{"formula": "B substituting for Si at the Si(001)/SiO₂ interface (rough model)", "case": "1.69×10¹⁴ per cm²", "xc": "HSE06 hybrid DFT", "remark": "a nearly equal site gives another shift; energies inside the insulator are largely the cost of charging the slab; an idealized interface; this method failed its lab check", "energy relative to the main interface site (in place of Si, in the interior of Si) [eV]": -0.02, "energy relative to the main interface site (in place of Si, in the second atomic layer of Si) [eV]": 0.00}
{"formula": "MoWNbSe₆", "sg": "Cm", "case": "-2% biaxial strain in the (010) plane", "xc": "HSE12", "density of states within about 0.2 eV of the Fermi level [states/eV per atom]": 0.286}